* BN (F-43m), C on B's site next to a vacancy of N: HSE06 (remark: C_B–v_N can rearrange into a lower defect) E(2+/+) - E_VBM 2.55 eV, E_CBM - E(2+/+) 3.24 eV, E(+/0) - E_VBM 3.76 eV, E_CBM - E(+/0) 2.03 eV
* RuB2 on 3C-SiC(001): r²SCAN with HSE06 band edges (remark: this method failed its lab check) n-SBH 0.57 eV, p-SBH 1.65 eV